First-principles data

Calculations on scandium orthophosphate (space group Cmmm) with PET-OMAD-S (machine-learned potential) yield a unit cell volume (Z = 2) of 114.5 Å³.